- Ni3Be2Si (P-3m1): PBEsol computed energy gap 0.00 eV